{"compound": "tetragonal Hg2GeSe4", "space_group": "I-4", "method": "r2SCAN+rVV10 and r2SCAN", "mean longitudinal polar phonon [meV]": 15}
{"compound": "rhombohedral Zn3In2Te6", "space_group": "R3", "method": "r2SCAN+rVV10 and r2SCAN", "mean longitudinal polar phonon [meV]": 20}
{"compound": "tetragonal NaPdPS4", "space_group": "I4/mcm", "method": "r2SCAN", "mean longitudinal polar phonon [meV]": 25}
{"compound": "tetragonal SrSnN2", "space_group": "I-42d", "method": "r2SCAN", "mean longitudinal polar phonon [meV]": 53}
{"compound": "HoAgTe2", "space_group": "P-421m", "method": "r2SCAN+rVV10 and r2SCAN", "mean longitudinal polar phonon [meV]": 18}
{"compound": "LaBS3", "space_group": "Pna21", "method": "r2SCAN", "mean longitudinal polar phonon [meV]": 30}
{"compound": "Ba2HoSbO6", "space_group": "Fm-3m", "method": "r2SCAN", "mean longitudinal polar phonon [meV]": 56}
{"compound": "SrYAgSe2S", "space_group": "Cmcm", "method": "r2SCAN", "mean longitudinal polar phonon [meV]": 26}
{"compound": "Ca2BiSbO6", "space_group": "R3", "method": "r2SCAN", "mean longitudinal polar phonon [meV]": 63}
{"compound": "Ga8SbAs7", "space_group": "F-43m", "method": "r2SCAN", "mean longitudinal polar phonon [meV]": 34}
{"compound": "cubic ordered CdTe0.875Se0.125", "space_group": "F-43m", "method": "r2SCAN+rVV10 and r2SCAN", "mean longitudinal polar phonon [meV]": 21}
{"compound": "tetragonal Sr3Sc2O5Se", "space_group": "P4/mmm", "method": "r2SCAN", "mean longitudinal polar phonon [meV]": 37}
{"compound": "Y2MgSe4", "space_group": "Fd-3m", "method": "r2SCAN+rVV10 and r2SCAN", "mean longitudinal polar phonon [meV]": 31}
{"compound": "BaTe", "space_group": "Pm-3m", "method": "r2SCAN+rVV10 and r2SCAN", "mean longitudinal polar phonon [meV]": 17}
{"compound": "Ba2ZnHfS5", "space_group": "Cmc21", "method": "r2SCAN+rVV10 and r2SCAN", "mean longitudinal polar phonon [meV]": 28}
{"compound": "BaCaMgSb2", "space_group": "Cmc21", "method": "r2SCAN+rVV10 and r2SCAN", "mean longitudinal polar phonon [meV]": 19}